Within GGA-PBE, trigonal MgCdZnO3 [P3m1] is found to have a formation energy from the elements of -1.68 eV/atom. tetragonal SrGeN [P4/nmm] was studied in r²SCAN, where its formation energy from the elements equals -0.68 eV/atom. Within r²SCAN, rhombohedral Sc2BiAs [R-3m] is found to have a formation energy from the elements of -1.19 eV/atom. Within GGA-PBE, tetragonal La3V2N6 [I4/mmm] is found to have a formation energy from the elements of -1.30 eV/atom. tetragonal NaDyPb2 [P4/mmm] was studied in r²SCAN, where its formation energy from the elements equals -0.44 eV/atom. Within r²SCAN, tetragonal CeFeSi [I41md] is found to have a formation energy from the elements of -0.36 eV/atom. CsBiP2S6 [P21] was studied in r2SCAN+rVV10, where its formation energy from the elements equals -0.65 eV/atom. Co2RhPt2 [I4/mmm] was studied in r²SCAN, where its formation energy from the elements equals -0.07 eV/atom. Within r²SCAN, trigonal CsGaF3 [P-3m1] is found to have a formation energy from the elements of -2.78 eV/atom. rhombohedral Li2BiSeBr3 [R3m] was studied in optB86b-vdW, where its formation energy from the elements equals -1.12 eV/atom. Within r²SCAN, rhombohedral Ba3Ag3Sb2As [R32] is found to have a formation energy from the elements of -0.90 eV/atom. rhombohedral Mg2Ni3N [R-3m] was studied in r²SCAN, where its formation energy from the elements equals 0.18 eV/atom. Within LDA, orthorhombic SnSi3 [Fmm2] is found to have a formation energy from the elements of 0.19 eV/atom. hexagonal ZrIr3B4 [P63/m] was studied in GGA-PBEsol, where its formation energy from the elements equals -0.57 eV/atom. Within r2SCAN+rVV10, tetragonal Li2Mg2BiAs [P4mm] (1:1 superlattice) (remark: doubtful: it includes the strain energy of another functional's geometry) is found to have a formation energy from the elements of -0.58 eV/atom. Within r²SCAN, CO2 [I-42d] is found to have a formation energy from the elements of -0.95 eV/atom. LiBi2O2Br3 [I4/mmm] was studied in r2SCANh, where its formation energy from the elements equals -1.33 eV/atom. Within r2SCAN+U+rVV10, tetragonal Ca4CoO5 [I4/m] is found to have a formation energy from the elements of -2.85 eV/atom. monoclinic La4NiPtSb4 [P21/m] was studied in r²SCAN, where its formation energy from the elements equals -1.30 eV/atom. Within GGA-PBEsol, rhombohedral Mg3Be2Zr2N6 [R-3m] is found to have a formation energy from the elements of -1.31 eV/atom. CsCuWSe4 [I-4] was studied in GGA-PBE, where its formation energy from the elements equals -0.63 eV/atom. Within r2SCAN+rVV10, hexagonal Cs2K2AuBi [P-6m2] is found to have a formation energy from the elements of -0.42 eV/atom. monoclinic KCr(C2O4)2·2H2O [C2/m] was studied in r2SCAN+U+rVV10, where its formation energy from the elements equals -1.43 eV/atom. orthorhombic Cu3Ge [Pnma] (spin-unpolarized) was studied in r²SCAN, where its formation energy from the elements equals 0.06 eV/atom. Within r²SCAN, orthorhombic Au2Cd [Immm] is found to have a formation energy from the elements of -0.16 eV/atom. Within r²SCAN, orthorhombic MoFeB3 [Cmcm] is found to have a formation energy from the elements of -0.30 eV/atom. tetragonal Hf2VTiN4 [I4/mmm] was studied in GGA-PBEsol (remark: not the ground state), where its formation energy from the elements equals -1.65 eV/atom. Within r²SCAN, tetragonal VZr2N3 [I4/mmm] (remark: not the ground state; doubtful) is found to have a formation energy from the elements of -1.70 eV/atom. Within r2SCAN+rVV10, orthorhombic KTaWO6 [Ima2] is found to have a formation energy from the elements of -2.70 eV/atom. rhombohedral Ba2Mg(BO3)2 [R-3m] was studied in HSE06, where its formation energy from the elements equals -2.87 eV/atom. Within r2SCAN+rVV10, monoclinic LaPCl [P21/c] is found to have a formation energy from the elements of -2.03 eV/atom. orthorhombic Rb2KAg2Cl5 [Immm] was studied in r2SCAN+rVV10, where its formation energy from the elements equals -1.62 eV/atom.